Calculated properties

Nb5C2 (space group C2/c, monoclinic) was studied in r2SCAN meta-GGA, where its elastic tensor component C11 equals 338 GPa, its elastic tensor component C12 equals 143 GPa, its elastic tensor component C13 equals 189 GPa, its elastic tensor component C22 equals 373 GPa, its elastic tensor component C23 equals 153 GPa and its elastic tensor component C33 equals 312 GPa. LiHSO4 (space group P21/c) was studied in r²SCAN+rVV10, where its elastic tensor component C46 equals -8.3 GPa. Within r2SCAN meta-GGA, YPO4 (space group P2_1/c, monoclinic) is found to have an elastic tensor component C46 of -11.8 GPa. Within r2SCAN meta-GGA, Rh3Bi2S2 (space group R-3m, rhombohedral) is found to have an elastic tensor component C11 of 133 GPa, an elastic tensor component C12 of 84.5 GPa, an elastic tensor component C13 of 79.1 GPa, an elastic tensor component C33 of 207 GPa, an elastic tensor component C44 of 53.0 GPa and an elastic tensor component C14 of 2.3 GPa. Within r2SCAN meta-GGA, Pt9In2Bi (space group P4/mmm) is found to have an elastic tensor component C11 of 271 GPa, an elastic tensor component C12 of 176 GPa, an elastic tensor component C13 of 175 GPa, an elastic tensor component C33 of 267 GPa, an elastic tensor component C44 of 68.3 GPa and an elastic tensor component C66 of 70.3 GPa. Within r²SCAN+U, Cu2NbV3(PO4)6 (space group P1) is found to have an elastic tensor component C45 of -4.9 GPa, an elastic tensor component C46 of -9.2 GPa and an elastic tensor component C56 of 6.3 GPa. Au2NbAl (space group P4/mmm, tetragonal) was studied in r2SCAN meta-GGA, where its elastic tensor component C11 equals 225 GPa, its elastic tensor component C12 equals 135 GPa, its elastic tensor component C13 equals 152 GPa, its elastic tensor component C33 equals 201 GPa, its elastic tensor component C44 equals 86.3 GPa and its elastic tensor component C66 equals 60.4 GPa. Within r2SCAN meta-GGA, FeCo4 (space group C2/m, monoclinic) is found to have an elastic tensor component C11 of 394 GPa, an elastic tensor component C12 of 119 GPa, an elastic tensor component C13 of 96.9 GPa, an elastic tensor component C22 of 376 GPa, an elastic tensor component C23 of 110 GPa and an elastic tensor component C33 of 403 GPa. Ni5Rh4Ir (space group C2/m, monoclinic) was studied in r2SCAN meta-GGA, where its elastic tensor component C44 equals 147 GPa, its elastic tensor component C55 equals 85.7 GPa, its elastic tensor component C66 equals 149 GPa, its elastic tensor component C15 equals 21.2 GPa, its elastic tensor component C25 equals 0.8 GPa and its elastic tensor component C35 equals -30.7 GPa. La8Cu3O16 (space group P1, triclinic) was studied in r2SCAN meta-GGA, where its elastic tensor component C44 equals 54.7 GPa, its elastic tensor component C55 equals 66.0 GPa, its elastic tensor component C66 equals 65.2 GPa, its elastic tensor component C14 equals 0.6 GPa, its elastic tensor component C15 equals 6.4 GPa and its elastic tensor component C16 equals 6.1 GPa. SnGeS2 (space group Pmc2_1, orthorhombic) was studied in r²SCAN+rVV10 and r²SCAN, where its elastic tensor component C44 equals 25.7 GPa, its elastic tensor component C55 equals 27.1 GPa and its elastic tensor component C66 equals 39.1 GPa. Within r2SCAN meta-GGA, HfTa6Mo2 (space group C2/m, monoclinic) is found to have an elastic tensor component C11 of 311 GPa, an elastic tensor component C12 of 140 GPa, an elastic tensor component C13 of 140 GPa, an elastic tensor component C22 of 318 GPa, an elastic tensor component C23 of 145 GPa and an elastic tensor component C33 of 300 GPa. KCeSiS4 (space group P2_1, monoclinic) was studied in r²SCAN+rVV10, where its elastic tensor component C11 equals 64.1 GPa, its elastic tensor component C12 equals 12.6 GPa, its elastic tensor component C13 equals 15.6 GPa, its elastic tensor component C22 equals 54.1 GPa, its elastic tensor component C23 equals 10.3 GPa and its elastic tensor component C33 equals 41.9 GPa. Rb2LiFeF6 (space group Fm-3m) was studied in r²SCAN+U, where its elastic tensor component C11 equals 62.7 GPa, its elastic tensor component C12 equals 43.3 GPa and its elastic tensor component C44 equals 39.1 GPa. Within r2SCAN meta-GGA, La2CuAl2 (space group C2/m, monoclinic) is found to have an elastic tensor component C44 of 29.5 GPa, an elastic tensor component C55 of 14.5 GPa, an elastic tensor component C66 of 25.9 GPa, an elastic tensor component C15 of 12.3 GPa, an elastic tensor component C25 of 4.8 GPa and an elastic tensor component C35 of 21.2 GPa. Ta2W (space group C2/m) was studied in r2SCAN meta-GGA, where its elastic tensor component C44 equals 63.2 GPa, its elastic tensor component C55 equals 74.0 GPa, its elastic tensor component C66 equals 69.4 GPa, its elastic tensor component C15 equals 4.8 GPa, its elastic tensor component C25 equals 6.3 GPa and its elastic tensor component C35 equals 0.0 GPa. Ba2Zn(PO4)2 (space group C2/m, monoclinic) was studied in r2SCAN meta-GGA, where its elastic tensor component C46 equals -2.0 GPa. Y4Sb3Te (space group Pmmm) was studied in r²SCAN+rVV10, where its elastic tensor component C44 equals 28.2 GPa, its elastic tensor component C55 equals 72.3 GPa and its elastic tensor component C66 equals 28.3 GPa. Within r2SCAN meta-GGA, LiBiO3 (space group Pccn) is found to have an elastic tensor component C44 of 42.6 GPa, an elastic tensor component C55 of 41.5 GPa and an elastic tensor component C66 of 92.2 GPa. Na5Nd4Si4O16F (space group I-4, tetragonal) was studied in r2SCAN meta-GGA, where its elastic tensor component C16 equals 0.7 GPa. Within r2SCAN meta-GGA, ZrTi5N4 (space group C2/m) is found to have an elastic tensor component C44 of 133 GPa, an elastic tensor component C55 of 84.8 GPa, an elastic tensor component C66 of 129 GPa, an elastic tensor component C15 of -14.5 GPa, an elastic tensor component C25 of -8.8 GPa and an elastic tensor component C35 of 13.7 GPa. Ta3SiC (space group Cmcm, orthorhombic) was studied in r2SCAN meta-GGA, where its elastic tensor component C11 equals 384 GPa, its elastic tensor component C12 equals 200 GPa, its elastic tensor component C13 equals 181 GPa, its elastic tensor component C22 equals 346 GPa, its elastic tensor component C23 equals 167 GPa and its elastic tensor component C33 equals 493 GPa. Within r2SCAN meta-GGA, Y4Al2O9 (space group P2_1/c, monoclinic) is found to have an elastic tensor component C11 of 230 GPa, an elastic tensor component C12 of 74.0 GPa, an elastic tensor component C13 of 83.6 GPa, an elastic tensor component C22 of 227 GPa, an elastic tensor component C23 of 89.1 GPa and an elastic tensor component C33 of 217 GPa. Within r2SCAN meta-GGA, Sr2PdO4 (space group Pbam, orthorhombic) is found to have an elastic tensor component C44 of 49.5 GPa, an elastic tensor component C55 of 55.3 GPa and an elastic tensor component C66 of 51.0 GPa.